cubic Y₆In₂O in Fm3̄m by r2SCAN (remark: the magnetic order is undecided) → net magnetic moment μ 0.4 μB per atom